Calculated properties

formula  space group  functional  result
ZnF2·2H2O  C2/m  r2SCAN+rVV10  electron effective mass for density of states calculations 0.47 m_e; effective density of states in the conduction band at 300 K 8.2e+18 cm^-3; splitting between the lowest and second-lowest conduction bands 4.18 eV; effective hole mass 2.7 m_e; valence-band density-of-states effective mass 7.7 m_e; effective valence band density of states (300 K) 5.3e+20 cm^-3
Ag2 Ba1 F8  I422  DFT-r2SCAN  electron effective mass for density of states calculations 12 m_e; effective density of states in the conduction band at 300 K 1.1e+21 cm^-3; splitting between the lowest and second-lowest conduction bands 0.01 eV; effective hole mass 4.5 m_e; valence-band density-of-states effective mass 4.7 m_e; effective valence band density of states (300 K) 2.6e+20 cm^-3
H6 O6 P3 Yb1  C2/m  r2SCAN+rVV10  electron effective mass for density of states calculations 18 m_e; effective density of states in the conduction band at 300 K 1.9e+21 cm^-3; gap to the next-higher conduction band in the same spin channel 0.13 eV; opposite-spin CB edge relative to the overall CB minimum 4.18 eV; valence-band density-of-states effective mass 14 m_e; effective valence band density of states (300 K) 1.3e+21 cm^-3
As3 Rb1 Zn4  P4/mmm  DFT-r2SCAN  electron effective mass for density of states calculations 0.57 m_e; effective density of states in the conduction band at 300 K 1.1e+19 cm^-3; splitting between the lowest and second-lowest conduction bands 1.01 eV; effective hole mass 0.51 m_e; valence-band density-of-states effective mass 2.4 m_e; effective valence band density of states (300 K) 9.3e+19 cm^-3
SrTaO2N  Cc  DFT-r2SCAN  electron effective mass for density of states calculations 1.3 m_e; effective density of states in the conduction band at 300 K 3.7e+19 cm^-3; splitting between the lowest and second-lowest conduction bands 0.04 eV; effective hole mass 1.0 m_e; valence-band density-of-states effective mass 3.5 m_e; effective valence band density of states (300 K) 1.6e+20 cm^-3
C14H18BrNOS  P2_1  r2SCAN+rVV10  electron effective mass for density of states calculations 4.2 m_e; effective density of states in the conduction band at 300 K 2.2e+20 cm^-3; splitting between the lowest and second-lowest conduction bands 0.08 eV; effective hole mass 8.0 m_e; valence-band density-of-states effective mass 10 m_e; effective valence band density of states (300 K) 8.2e+20 cm^-3
C12H13N5O2  P-1  r2SCAN+rVV10  electron effective mass for density of states calculations 8.6 m_e; effective density of states in the conduction band at 300 K 6.3e+20 cm^-3; splitting between the lowest and second-lowest conduction bands 0.00 eV; valence-band density-of-states effective mass 35 m_e; effective valence band density of states (300 K) 5.1e+21 cm^-3; energy offset between the first and second valence bands 0.00 eV
AgMg2AlSe4  I-42m  r2SCAN+rVV10  electron effective mass for density of states calculations 0.19 m_e; effective density of states in the conduction band at 300 K 2.2e+18 cm^-3; splitting between the lowest and second-lowest conduction bands 0.71 eV; effective hole mass 2.5 m_e; valence-band density-of-states effective mass 5.9 m_e; effective valence band density of states (300 K) 3.6e+20 cm^-3
F9 Sb1 Sn3  Pbcm  DFT-r2SCAN  electron effective mass for density of states calculations 1.1 m_e; effective density of states in the conduction band at 300 K 2.7e+19 cm^-3; splitting between the lowest and second-lowest conduction bands 0.10 eV; effective hole mass 1.6 m_e; valence-band density-of-states effective mass 1.8 m_e; effective valence band density of states (300 K) 6.1e+19 cm^-3
Hf1 Li6 N6 Ti2  P-3  DFT-r2SCAN  electron effective mass for density of states calculations 3.7 m_e; effective density of states in the conduction band at 300 K 1.8e+20 cm^-3; splitting between the lowest and second-lowest conduction bands 0.28 eV; effective hole mass 0.72 m_e; valence-band density-of-states effective mass 1.7 m_e; effective valence band density of states (300 K) 5.6e+19 cm^-3
Fe4 H3 O15 P3  C2/c  r2SCAN+U  electron effective mass for density of states calculations 20 m_e; effective density of states in the conduction band at 300 K 2.2e+21 cm^-3; gap to the next-higher conduction band in the same spin channel 0.00 eV; effective hole mass 2.7 m_e; valence-band density-of-states effective mass 3.5 m_e; effective valence band density of states (300 K) 1.7e+20 cm^-3
Ag1 Br2 Cl1 Na2  I4/mmm  r2SCAN+rVV10  electron effective mass for density of states calculations 0.35 m_e; effective density of states in the conduction band at 300 K 5.3e+18 cm^-3; splitting between the lowest and second-lowest conduction bands 2.69 eV; effective hole mass 1.4 m_e; valence-band density-of-states effective mass 7.2 m_e; effective valence band density of states (300 K) 4.9e+20 cm^-3
Ge1 Mg1 Ni1 O4  Imma  r2SCAN+U  electron effective mass for density of states calculations 0.36 m_e; effective density of states in the conduction band at 300 K 5.3e+18 cm^-3; gap to the next-higher conduction band in the same spin channel 0.65 eV; effective hole mass 2.1 m_e; valence-band density-of-states effective mass 4.4 m_e; effective valence band density of states (300 K) 2.3e+20 cm^-3
Sr2FeNbO6  P4/mmm  r2SCAN+U  electron effective mass for density of states calculations 2.5 m_e; effective density of states in the conduction band at 300 K 1e+20 cm^-3; gap to the next-higher conduction band in the same spin channel 0.04 eV; effective hole mass 1.1 m_e; valence-band density-of-states effective mass 3.9 m_e; effective valence band density of states (300 K) 1.9e+20 cm^-3
Cd1 K1 Na1 O2  C2/c  DFT-r2SCAN  electron effective mass for density of states calculations 0.37 m_e; effective density of states in the conduction band at 300 K 5.6e+18 cm^-3; splitting between the lowest and second-lowest conduction bands 3.36 eV; effective hole mass 2.3 m_e; valence-band density-of-states effective mass 2.3 m_e; effective valence band density of states (300 K) 8.6e+19 cm^-3
Ca2 Na3 Pa1 S6  C2/m  DFT-r2SCAN  electron effective mass for density of states calculations 21 m_e; effective density of states in the conduction band at 300 K 2.4e+21 cm^-3; splitting between the lowest and second-lowest conduction bands 0.14 eV; effective hole mass 2.6 m_e; valence-band density-of-states effective mass 6.3 m_e; effective valence band density of states (300 K) 4e+20 cm^-3